Calculated properties

BaGa2Se4 in Cccm, K on Ba's site, in the growth that favours it most by r2SCAN+rVV10 with HSE06 band edges (remark: further charges may be stable) -> formation energy with Fermi level at valence band top (charge +1) 1.22 eV, formation energy with Fermi level at valence band top (charge 0) 0.97 eV, formation energy with Fermi level at valence band top (charge -1) 1.31 eV
AgMgGaSe₃ in Cm, silver vacancy, in the growth that favours it most by r2SCAN+rVV10 with HSE06 band edges (remark: further charges may be stable) -> formation energy with Fermi level at valence band top (charge +1) 1.23 eV, formation energy with Fermi level at valence band top (charge 0) 0.63 eV, formation energy with Fermi level at valence band top (charge -1) 0.84 eV
Cd₃SeS₂ in Fdd2, selenium-on-cadmium antisite, site 16b at 0.01 0.08 0.5, in the growth that favours it most by r2SCAN+rVV10 with HSE06 band edges -> formation energy with Fermi level at valence band top (charge +2) 0.68 eV, formation energy with Fermi level at valence band top (charge +1) 1.01 eV, formation energy with Fermi level at valence band top (charge 0) 1.65 eV, formation energy with Fermi level at valence band top (charge -1) 3.40 eV, formation energy with Fermi level at valence band top (charge -2) 5.28 eV
MgCd₂Se₂S in Cmc2₁, magnesium-site aluminum, in the growth that favours it most by r2SCAN+rVV10 with HSE06 band edges -> formation energy with Fermi level at valence band top (charge +1) -1.92 eV, formation energy with Fermi level at valence band top (charge 0) 0.51 eV
α-ZnP2 in P43212, N on P's site, site 8b at 0.01 0.02 0.37, in the growth that favours it most by r2SCAN with HSE06 band edges -> formation energy with Fermi level at valence band top (charge +1) 1.97 eV, formation energy with Fermi level at valence band top (charge 0) 1.70 eV, formation energy with Fermi level at valence band top (charge -2) 6.19 eV
orthorhombic silicon diarsenide, arsenic-site carbon, site 4h at 0.05 0.89 0.5, in the growth that favours it most by r2SCAN+rVV10 with HSE06 band edges -> formation energy with Fermi level at valence band top (charge +1) 2.82 eV, formation energy with Fermi level at valence band top (charge 0) 2.25 eV, formation energy with Fermi level at valence band top (charge -1) 2.56 eV
MgCdSi₂P₄ in I4̄, cadmium-site lithium, in the growth that favours it most by r2SCAN with HSE06 band edges (remark: further charges may be stable) -> formation energy with Fermi level at valence band top (charge 0) 1.20 eV, formation energy with Fermi level at valence band top (charge -1) 1.50 eV
NbRhGe in F4̄3m, germanium-site nitrogen, in the growth that favours it most by r2SCAN with HSE06 band edges (remark: further charges may be stable) -> formation energy with Fermi level at valence band top (charge +1) 4.62 eV, formation energy with Fermi level at valence band top (charge 0) 5.84 eV
Sc₂TeSe₂ in Immm, selenium-site fluorine, in the growth that favours it most by r2SCAN+rVV10 with HSE06 band edges -> formation energy with Fermi level at valence band top (charge +1) 0.26 eV, formation energy with Fermi level at valence band top (charge 0) 1.58 eV
Zn2SnO4 in Cmmm, N on O's site, site 4g at 0.25 0 0, in the growth that favours it most by r2SCAN with HSE06 band edges (remark: further charges may be stable) -> formation energy with Fermi level at valence band top (charge 0) 3.06 eV, formation energy with Fermi level at valence band top (charge -1) 4.12 eV
high-pressure clinoenstatite (magnesium metasilicate) in C2/c, magnesium-site lithium, site 4e at 0 0.73 0.25, in the growth that favours it most by r2SCAN with HSE06 band edges (remark: further charges may be stable) -> formation energy with Fermi level at valence band top (charge 0) 1.42 eV, formation energy with Fermi level at valence band top (charge -1) 3.25 eV
monoclinic HfO2 in P21/c, interstitial Si, in the growth that favours it most by r2SCAN with HSE06 band edges (remark: further charges may be stable) -> formation energy with Fermi level at valence band top (charge +4) -9.70 eV, formation energy with Fermi level at valence band top (charge +3) -5.84 eV, formation energy with Fermi level at valence band top (charge +2) -3.33 eV, formation energy with Fermi level at valence band top (charge 0) 5.77 eV
indium fluoride in R3̄c, indium-site aluminum, in the growth that favours it most by r2SCAN with HSE06 band edges -> formation energy with Fermi level at valence band top (charge +1) -1.85 eV, formation energy with Fermi level at valence band top (charge 0) 0.14 eV
Be2SnSiAs4 in I-4, Sb on Sn's site, in the growth that favours it most by r2SCAN with HSE06 band edges -> formation energy with Fermi level at valence band top (charge +1) 0.06 eV, formation energy with Fermi level at valence band top (charge 0) 1.12 eV
MgCd₂Te₃ in Cc, magnesium-on-cadmium antisite, site 4a at 0.0 0.42 0.0, in the growth that favours it most by r2SCAN+rVV10 with HSE06 band edges -> formation energy with Fermi level at valence band top (charge 0) 0.01 eV
La2Cu2O2TeS in P4mm, Zr on La's site, site 1b at 0.5 0.5 0.27, in the growth that favours it most by r2SCAN with HSE06 band edges (remark: further charges may be stable) -> formation energy with Fermi level at valence band top (charge 0) 2.06 eV
AgSO3F in P21, F on O's site, site 2a at 0.06 0.27 0.75, in the growth that favours it most by r2SCAN with HSE06 band edges -> formation energy with Fermi level at valence band top (charge +1) -0.53 eV, formation energy with Fermi level at valence band top (charge 0) 1.07 eV, formation energy with Fermi level at valence band top (charge -1) 2.97 eV
scandium oxychloride in Pmmn, scandium-site nickel, in the growth that favours it most by r2SCAN+rVV10 with HSE06 band edges (remark: further charges may be stable) -> formation energy with Fermi level at valence band top (charge +1) 0.87 eV, formation energy with Fermi level at valence band top (charge 0) 2.19 eV, formation energy with Fermi level at valence band top (charge -1) 3.92 eV, formation energy with Fermi level at valence band top (charge -2) 9.12 eV, formation energy with Fermi level at valence band top (charge -3) 14.66 eV
Cu₂BeSnS₄ in I4̄2m, sulfur vacancy, in the growth that favours it most by r2SCAN with HSE06 band edges -> formation energy with Fermi level at valence band top (charge 0) 1.10 eV, formation energy with Fermi level at valence band top (charge -1) 2.61 eV, formation energy with Fermi level at valence band top (charge -2) 4.07 eV
Sc₆MoO₁₂ in R3̄, native scandium interstitial, in the growth that favours it most by r2SCAN with HSE06 band edges (remark: further charges may be stable) -> formation energy with Fermi level at valence band top (charge +3) -5.30 eV, formation energy with Fermi level at valence band top (charge +2) -2.30 eV
Sc₄C₃ in I4̄3d, scandium-site hafnium, in the growth that favours it most by r2SCAN with HSE06 band edges (remark: further charges may be stable) -> formation energy with Fermi level at valence band top (charge +1) 0.36 eV, formation energy with Fermi level at valence band top (charge 0) 1.37 eV
Mg₅SeS₄ in I4/mmm, sulfur-on-selenium antisite, in the growth that favours it most by r2SCAN with HSE06 band edges (remark: Its formation energy is below zero at every Fermi level, so either the crystal takes up this defect in bulk, or a competing phase that would limit it isn't listed) -> formation energy with Fermi level at valence band top (charge +2) 0.16 eV, formation energy with Fermi level at valence band top (charge +1) -0.21 eV, formation energy with Fermi level at valence band top (charge 0) -0.12 eV
lithium cyanamide in I4/mmm, native nitrogen interstitial, in the growth that favours it most by r2SCAN with HSE06 band edges -> formation energy with Fermi level at valence band top (charge +1) 2.34 eV, formation energy with Fermi level at valence band top (charge 0) 4.95 eV, formation energy with Fermi level at valence band top (charge -1) 8.42 eV, formation energy with Fermi level at valence band top (charge -2) 12.42 eV, formation energy with Fermi level at valence band top (charge -3) 17.85 eV
double perovskite Sr₂YSbO₆, strontium-site lithium, in the growth that favours it most by r2SCAN with HSE06 band edges -> formation energy with Fermi level at valence band top (charge +1) 2.24 eV, formation energy with Fermi level at valence band top (charge 0) 2.33 eV, formation energy with Fermi level at valence band top (charge -1) 3.41 eV